Calculated properties

revPBE+D3 gives the barium gadolinium indium selenide Ba$_2$GdInSe$_5$ [Cmc2$_1$, #36] (remark: in its own antiferromagnetic order) a magnetic moment of 0.00 μB per formula unit.
r²SCAN gives the thulium silver germanide TmAgGe [P$\bar{6}$2m, #189] (remark: 4f moments left out) a magnetic moment of 0.00 μB per formula unit.
r²SCAN0 gives the silver bismuth fluoride AgBiF$_4$ [P4/mmm, #123] a magnetic moment of 0.00 μB per formula unit.
PBE+U predicts that intermetallic GdFe$_6$Al$_6$ [Immm, #71] has a magnetic moment of 2.91 μB per formula unit.
r²SCAN+rVV10 predicts that the calcium lead chloride Ca$_2$PbCl$_6$ [P$\bar{6}$, #174] has a magnetic moment of 0.00 μB per formula unit.
HSE06+D3 gives Y$_2$SiTe [R$\bar{3}$m, #166] a magnetic moment of 0.00 μB per formula unit.
r²SCAN predicts that the osmium phosphide OsP$_4$ [P2$_1$/c, #14] has a magnetic moment of 0.00 μB per formula unit.
r²SCAN gives the bismuth hafnium titanium oxide Bi$_2$Hf$_{31}$Ti$_{11}$O$_{88}$ [P1, #1] a magnetic moment of 0.00 μB per formula unit.
r²SCAN predicts that intermetallic Sc$_6$MgSn [P4/mmm, #123] has a magnetic moment of 4.29 μB per formula unit.
PBE predicts that intermetallic LaFe$_3$Al [P4/nmm, #129] has a magnetic moment of 0.00 μB per formula unit.
PBE gives the rhenium gallium germanide ReGa$_2$Ge [P4$_2$/mnm, #136] a magnetic moment of 0.00 μB per formula unit.
r²SCAN gives K$_2$BeSi$_4$O$_{10}$ [P2$_1$/c, #14] a magnetic moment of 0.00 μB per formula unit.
r²SCAN+rVV10 predicts that Rb$_2$TeF$_6$ [Fm$\bar{3}$m, #225] has a magnetic moment of 0.00 μB per formula unit.
PBEsol predicts that U$_4$N$_4$I$_3$Cl [I4mm, #107] (remark: another spin order may be lower) has a magnetic moment of 8.00 μB per formula unit.
r²SCAN gives Y2Pt2In [P4/mbm] a magnetic moment of 0.00 μB per formula unit.
PBEsol predicts that PdFePtNi9 [P4mm] (remark: another spin order may be lower) has a magnetic moment of 9.40 μB per formula unit.
HSEsol gives the lithium manganese vanadium oxide LiMnVO$_4$ [Cmcm, #63] (remark: not the ground state) a magnetic moment of 5.00 μB per formula unit.
r²SCAN gives the sodium osmium fluoride NaOs$_2$F$_{11}$ [I4/mcm, #140] a magnetic moment of 0.00 μB per formula unit.
LAK predicts that Sr$_8$Zn$_{15}$SiP$_{16}$ [P3m1, #156] has a magnetic moment of 0.00 μB per formula unit.
WC predicts that intermetallic Zr$_3$FeCo$_2$Ga$_3$ [P$\bar{6}$2m, #189] (remark: another spin order may be lower) has a magnetic moment of 0.73 μB per formula unit.
WC gives intermetallic MoIrCo$_3$Ni$_3$ [P$\bar{4}$m2, #115] (remark: another spin order may be lower) a magnetic moment of 3.41 μB per formula unit.
PBE predicts that the titanium cobalt germanide TiCoGe [P$\bar{6}$2m, #189] has a magnetic moment of 0.28 μB per formula unit.
r²SCAN gives the gadolinium gold silicide GdAu$_2$Si$_2$ [I4/mmm, #139] a magnetic moment of 0.00 μB per formula unit.
PBEsol+SOC gives the manganese gallium carbide Mn$_6$Ga$_2$C [Fm$\bar{3}$m, #225] (remark: other calculations of this phase find no net moment) a magnetic moment of 11.53 μB per formula unit.